Calculated properties

crystal, space group, system, method, result
tetragonal Zr2SiAsTe2, P-4m2, -, r²SCAN+rVV10, resistivity–mean free path product along the worst axis 234 ×10⁻¹⁶ Ω m²
monoclinic MgGeF6·6H2O, P2_1/c, -, r²SCAN+rVV10 shifted to the HSE06 gap, energy at which direct absorption first reaches 1 per micrometre 7.41 eV; computed absorption onset relative to the band gap 0.18 eV; energy at which direct absorption first reaches 10 per micrometre 9.49 eV; direct contribution to the absorption coefficient at 589 nm 0.00 per μm; maximum theoretical PV efficiency for a 0.5-micrometer-thick absorber (direct absorption only) 0.0 %
cubic La3Se4 (lanthanum selenide), I-43d, -, r²SCAN+rVV10, pressure coefficient of the highest-frequency mode 3.5 cm-1/GPa; Grüneisen parameter γi of the highest-wavenumber mode 1.50; minimum phonon Gruneisen parameter with a low-frequency cutoff of 50 cm-1 0.5; B0 71 GPa
Ga4N2PAs, Cm, -, r2SCAN meta-GGA, a-axis length 13.35 Å; cell length b 3.544 Å; c 6.169 Å; mass per unit volume 5.297 g/cm3; mean NN distance 2.081 Å; angle between the a and c axes of the conventional cell 117.5 deg
monoclinic La2YIn3Te6 (lanthanum yttrium indium telluride), C2/m, -, r²SCAN+rVV10, electron effective mass along [100] 0.44 m₀; electron effective mass me* along the b direction 0.68 m₀; effective mass of electrons along the ab-plane normal 1.9 m₀
10H-SiC, P3m1, "C vacancy, site 1a at 0 0 0.48", r²SCAN with HSE06 band edges, (-/2-) double acceptor level below the conduction band 0.03 eV
C13H10BrNO2, P-1, -, r²SCAN+rVV10, computed band-gap energy 3.5 eV
tetragonal Cd5OSe4, I-4m2, -, r2SCAN meta-GGA, minimum optical phonon frequency ω_min at the Γ point (imaginary modes negative) 30.53 cm-1; orientation-averaged phonon thermal conductivity at 300 K 2.909 W/(m·K); in-plane (⊥ c) lattice thermal conductivity at 300 K 3.331 W/(m·K); average κL at 300 K (isotopically pure) 2.943 W/(m·K)
Ba2ZnSnTe5, Cmc21, -, r²SCAN+rVV10, N(EF) 0.19 per eV per atom
orthorhombic intermetallic Sc5Bi2, Cmcm, -, r2SCAN meta-GGA, electron population outside the atomic regions per formula unit 0.43
orthorhombic HfGeSe4, Cmc2_1, -, r²SCAN+rVV10, computed monolayer bandgap Eg 1.38 eV; computed lowest single-layer direct bandgap 1.51 eV; computed monolayer bandgap with SOC 1.36 eV
monoclinic ZrTeSe4, P2/m, "Sc_{Zr} defect, 1/4 substitution", HSE06+D3(BJ), computed largest Eg near the Fermi energy 1.222 eV; computed E_LUMO − E_HOMO 0.000 eV
kalininite (zinc thiochromite), -, -, HSE06 hybrid DFT, computed band-gap energy 1.7 eV
orthorhombic intermetallic V3Co5, Cmmm, -, r2SCAN meta-GGA, bulk modulus 211 GPa
trigonal HfP2O6F2, P-3m1, conduction-band electrons, HSE06+SOC, thermoelectric power (TEP) at 600 K with doping of 1e+18 per cubic centimetre -633 μV/K; thermoelectric power (TEP) at 600 K with doping of 1e+19 per cubic centimetre -435 μV/K; thermoelectric power (TEP) at 600 K with doping of 1e+20 per cubic centimetre -241 μV/K; thermoelectric power (TEP) at 600 K with doping of 1e+21 per cubic centimetre -66 μV/K
cubic LiTaF6 (lithium hexafluorotantalate), Fm-3m, -, HSE06 hybrid DFT, computed band-gap energy 8.5 eV